Calculated properties

r2SCAN predicts that TiNbB4 in P6/mmm has a unit cell volume (6 atoms) of 53.16 Å³.
r2SCAN gives Np2Ru3Si in R-3m a unit cell volume (hexagonal axes, Z = 3) of 306.4 Å³.
PET-MAD-S 1.6 (machine-learned potential) predicts that In2BP3 in I-4m2 has a conventional cell volume of 244.2 Å³ and a number of atoms in the cell of 12.
vdW-DF-C09 gives AlInN2 in P-4m2 a volume of the conventional unit cell (4 atoms) of 51.96 Å³ and a volume per atom of 12.99 Å³.
r2SCAN gives V2Ta2CN3 in P3m1, trigonal a unit cell volume of 96.33 Å³ and a number of formula units Z of 1.
LDA predicts that Ni3ZnS4 in P-43m, cubic has a unit cell volume (8 atoms) of 120.2 Å³.
rSCAN gives fluorite-type CuAl2 a unit cell volume of 188.0 Å³ and a number of atoms in the cell of 12.
r2SCAN predicts that Al2GaScSb4 in Cm, monoclinic has a volume of the unit cell (Z = 2) of 497.1 Å³.
r2SCAN+rVV10 predicts that Mn3Y2PbTe14 in P4mm, tetragonal has a volume of the conventional unit cell of 625.8 Å³ and a number of formula units Z of 1.
r2SCAN+rVV10 predicts that RbTlBr4 in Pnna has a unit-cell volume of 887.0 Å³ and a number of formula units Z of 4.
LDA gives CuSn in Cmcm, orthorhombic a cell volume (Z = 4) of 139.8 Å³.
revTPSS predicts that rock salt InN in Fm-3m, cubic has a unit cell volume of 102.1 Å³ and a number of atoms in the cell of 8.
PBE predicts that InHg2Mg2 in I4mm, tetragonal has a cell volume of 229.5 Å³, a number of atoms in the cell of 10 and a volume per atom of 22.95 Å³.
r2SCAN+U+rVV10 gives Co2KCsBr6 in C2/c, monoclinic a volume of the conventional unit cell (40 atoms) of 1397 Å³.
PBEsol gives TiVHf2Si4 in Pm, monoclinic a unit cell volume of 122.4 Å³ and a number of formula units Z of 1.
r2SCAN+rVV10 gives SF6 in P-3m1, trigonal a unit cell volume of 249.3 Å³ and a number of formula units Z of 3.
r2SCAN predicts that W3MoO12 in Pm, monoclinic has a volume of the unit cell of 224.0 Å³ and a number of formula units Z of 1.
r2SCAN+rVV10 predicts that ZrAl2MgO6 in P-3m1, trigonal has a volume of the unit cell of 105.1 Å³ and a number of atoms in the cell of 10.
r2SCAN predicts that Sc8La7CaO24 in Pm, monoclinic has a cell volume (Z = 1) of 530.0 Å³ and a volume per atom of 13.25 Å³.
r2SCAN predicts that BaRhIrP2 in I-4m2 has a unit cell volume (10 atoms) of 198.9 Å³.
MACE-MPA-0 (machine-learned potential) predicts that Sr2GaTaO6 in I4/m has a unit cell volume of 253.8 Å³ and a number of atoms in the cell of 20.
r2SCAN+rVV10 gives Sn2CaGeTe4 in P2/m, monoclinic a cell volume V of 245.5 Å³, a number of atoms in the cell of 8 and a volume per atom of 30.69 Å³.
PBEsol gives Ag9InSnBi in Amm2 a unit-cell volume of 444.8 Å³ and a number of atoms in the cell of 24.
r2SCAN+U gives WBeO4 in I4_1/amd, tetragonal a cell volume V (24 atoms) of 215.8 Å³.
PBEsol predicts that A15 GaNb3 in Pm-3n, cubic has a unit cell volume of 134.3 Å³ and a number of formula units Z of 2.
r2SCAN predicts that hexagonal TiB2 has a unit cell volume of 25.53 Å³ and a number of formula units Z of 1.
r2SCAN gives GaInAsSb in Ima2, orthorhombic a conventional cell volume of 919.1 Å³ and a number of formula units Z of 8.
r2SCAN gives ordered Mg2Si0.5Ge0.5 in P4/mmm, tetragonal a conventional cell volume of 128.1 Å³ and a number of atoms in the cell of 6.
r2SCAN gives HgCdMg2Se4 in I-42m, tetragonal a conventional cell volume (16 atoms) of 442.9 Å³.
PET-OMat-S (machine-learned potential) predicts that Zn2K2AsSb in P-6m2, hexagonal has a conventional cell volume of 180.3 Å³ and a number of formula units Z of 1.
r2SCAN predicts that In3Al2N5 in I-4m2 has a cell volume V (20 atoms) of 266.7 Å³.
HSEsol predicts that ScHgCsTe3 in Cmcm, orthorhombic has a unit cell volume (Z = 4) of 825.6 Å³ and a volume per atom of 34.40 Å³.